| Formula | Space group | Method | μ_0M (r2SCAN) [T] |
|---|---|---|---|
| Br7OsS | No. 1 | r²SCAN | 0.00 |